{"compound": "HgGe2Sb2", "space_group": "R-3m", "method": "r2SCAN+rVV10", "width of the hyperbolic range of photon energy [eV]": 0.00, "chroma C*": 6, "lightness L*": 88, "redness a*": -6, "yellowness b*": -1, "least plasma energy over polarisations [eV]": 5.49}
{"compound": "TiTaMo", "space_group": "C2/m", "method": "r2SCAN+rVV10", "width of the hyperbolic range of photon energy [eV]": 0.00, "chroma C*": 3, "lightness L*": 79, "redness a*": 2, "yellowness b*": 3, "least plasma energy over polarisations [eV]": 3.81}